crystal  space group  functional  result
PuBr$_2$Cl$_2$  Cmmm, #65  r²SCAN+rVV10  ΔH$_f$ -1.8 eV per atom
Na$_2$TiSb$_2$S$_6$  C2/m, #12  r²SCAN + spin-orbit coupling  energy separation of the spin-split valence bands 0.00 meV; valence-band spin-splitting coefficient α 0.00 eV Å; spin splitting Δ$_{CB}$ 0.00 meV; spin-splitting coefficient α for conduction electrons 0.00 eV Å
Im-3m Cr(110) on a R-3m RbTbSe$_2$(10-14) substrate  -  r²SCAN+rVV10  closest atomic contact across the interface 2.57 Å; dipole potential step across the interface 1.91 eV
Rb$_2$In$_2$(Te$_4$O$_{10}$)(TeO$_3$)$_2$  P-1, #2  PBE0  unit-cell parameter a 5.813 Å; cell length b 7.723 Å; unit-cell edge length c 11.216 Å; unit cell angle ∠(b, c) 79.07 deg; β angle 89.61 deg; unit-cell parameter γ 72.39 deg